formula  symmetry  method  resistivity times mean free path along worst axis [×10⁻¹⁶ Ω m²]
RhTi6C4  Cmcm  DFT (r2SCAN)  41.5
PtY4TeSe2  P2/m  r2SCAN+rVV10  33.3
YBi2IrO8  Cmmm  DFT (r2SCAN)  82.6
TaTi3N2  Cmcm  DFT (r2SCAN)  23.9